Computed values

According to r2SCAN+rVV10 shifted to the HSE06 gap, Sn2Ca2Se5 [Cmc21] has a theoretical excess of the optical onset over the energy gap of 0.56 eV, a direct absorption onset at α = 10 μm⁻¹ of 2.49 eV, a direct optical absorption coefficient α at λ = 589 nm of 7.5 per μm and a theoretical maximum power conversion efficiency of a 0.5 μm thick solar cell from direct absorption of 7.9 %.

According to r2SCAN shifted to the HSE06 gap, LaP7 [P21/c] has a theoretical excess of the optical onset over the energy gap of 0.23 eV, a direct absorption onset at α = 10 μm⁻¹ of 2.25 eV, a direct optical absorption coefficient α at λ = 589 nm of 4.1 per μm and a theoretical maximum power conversion efficiency of a 0.5 μm thick solar cell from direct absorption of 24.9 %.

According to r2SCAN+U shifted to the HSE06 gap, V3MgO8 [Cm] has a theoretical excess of the optical onset over the energy gap of 0.14 eV, a direct absorption onset at α = 10 μm⁻¹ of 1.97 eV and a theoretical maximum power conversion efficiency of a 0.5 μm thick solar cell from direct absorption of 21.9 %.

At the r2SCAN shifted to the HSE06 gap level, HgMg2S3 [Fdd2] shows a theoretical excess of the optical onset over the energy gap of 0.06 eV, a direct absorption onset at α = 10 μm⁻¹ of 3.49 eV, a direct optical absorption coefficient α at λ = 589 nm of 0.00 per μm and a theoretical maximum power conversion efficiency of a 0.5 μm thick solar cell from direct absorption of 7.0 %.